Computed values

formula, space group, system, method, remark, result
yttrium bismuth selenide YBiSe3, No. 11, "F substitutional on Se, reduced coordinates (0.98, 0.25, 0.66), position 2e", r2SCAN+rVV10 with HSE06 band edges, further charges may be stable, unpaired electron count at charge +1 0.00; unpaired electron count at charge 0 1
Sn2InPt2PdY3, No. 38, -, r2SCAN, -, orbital-resolved DOS at EF for Sn 5p (eV⁻¹ per Sn atom) 0.29
GaNi2SeS2, No. 1, calculated at 300 K, r2SCAN, -, cubic force at classical thermal amplitudes (% of harmonic) 21; percentage contribution of four-phonon processes to the scattering of heat-carrying phonons 15; percentage contribution of tunneling to thermal conductivity 4
cerium cobalt phosphide CeCo5P3, No. 62, -, r2SCAN, -, net magnetization 0.0 μ_B/atom